Computed values

- CaCuO₂ [P4/mmm, tetragonal], (100) plane strained biaxially by +3%, remaining dimensions unchanged: PBEsol density of states within about 0.2 eV of the Fermi energy 0.183 states/eV per atom, mean carrier speed at the Fermi energy 6.541 10⁵ m/s, strain energy E_s 16.17 meV/atom, mean biaxial stress (tension positive) 7.312 GPa
- RhGaSb [F4̄3m, cubic], (110) face, 8.6 Å thick film: r²SCAN work function Φ 4.7 eV
- AgSe5 [Cc]: r²SCAN+rVV10 atomic volume 28 Å^3/atom
- Si [Ia-3], +1.5% biaxial strain in the (110) plane: r²SCAN (remark: doubtful: differences from other cells or methods may come from unequal k-meshes, smearings or other settings) lowest optical phonon frequency at Γ (imaginary shown as negative) 175.3 1/cm
- Rb₃NbTe₃Se [R3m, rhombohedral]: r²SCAN+rVV10 pressure coefficient of the band gap dE_g/dP -62.6 meV/GPa, theoretical V(dE_g/dV) 0.89 eV, theoretical change in the smallest direct energy gap per unit volumetric strain 0.89 eV, bulk modulus of elasticity 14.2 GPa
- InAlS₃ [Cmc2₁, orthorhombic], electrons as charge carriers: HSE06 + SOC thermoelectric power at 300 K and a carrier density of 1e+18 cm⁻³ -477 μV/K, thermoelectric power at 300 K and a carrier density of 1e+19 cm⁻³ -282 μV/K, thermoelectric power at 300 K and a carrier density of 1e+20 cm⁻³ -117 μV/K, thermoelectric power at 300 K and a carrier density of 1e+21 cm⁻³ -37 μV/K
- Ag4ICl3 [Pm-3m]: GFN1-xTB (tight binding) bulk modulus 58 GPa
- CaCr₂B₆ [Immm, orthorhombic]: MACE-MPA-0 (machine-learned potential) Hill-averaged shear modulus G_H 151.2 GPa, VRH Young's modulus 372.5 GPa, isotropic Poisson ratio (VRH) 0.231, polycrystalline longitudinal elastic wave velocity v_l 10.14 km s⁻¹, transverse elastic wave velocity in the polycrystal 5.995 km s⁻¹, θ_D from the mean sound velocity 945.0 K
- C-type VP₃O₉: r²SCAN+U K/μ 1.18, compressional wave velocity 6.34 km s⁻¹, transverse elastic wave velocity v_t 4.00 km s⁻¹, average elastic wave velocity v_m 4.40 km s⁻¹, Debye temperature (Θ_D) 568 K, κ_min 1.5 W/m-K
- Co₄Mg₃Ge [P4/mmm, tetragonal], at 10 GPa: r²SCAN net spin moment 0.4 Bohr magnetons per atom
- VCoNiPt [Pmmm, orthorhombic]: r²SCAN + SOC orbital magnetic moment of vanadium with spins along c -0.020 μ_B, orbital magnetic moment of cobalt with spins along c 0.070 μ_B, orbital magnetic moment of platinum with spins along c 0.048 μ_B, m_orb(V) for M ∥ b -0.017 μ_B
- GeSiC₂ [P6̄m2, hexagonal], at 3 GPa: r²SCAN+D3(BJ) atomic volume 14 Å^3/atom
- RbYbCoO₃ [Cmcm, orthorhombic]: r²SCAN+U density-of-states mass of conduction electrons 23 m_0, N_C (300 K) 2.8e+21 cm^-3, energy separation to the next conduction band of the same spin 0.00 eV, effective mass of holes 2.5 m_0, m_dh* 4.3 m_0, N_V (300 K) 2.2e+20 cm^-3
- InAlSe₃ [Cmc2₁, orthorhombic], temperature: 600 K: r²SCAN+rVV10 phonon frequency at which cumulative κ_lat reaches 50% of the total 29 1/cm, phonon frequency at which cumulative κ_lat reaches 90% of the total 102 1/cm
- a-Hf₀.₇₄Y₀.₁₅Si₀.₁₁O₁.₉₃: r²SCAN+rVV10 (remark: a learned potential made the glass; this method failed its lab check; its conductivities tend to be low) κ_AF at 600 K 0.926 W/m-K
- Zr₂Co₃Al [P6₃/mmc, hexagonal]: r²SCAN ε_1 at 633 nm -2.3, Im(ε) at 633 nm 28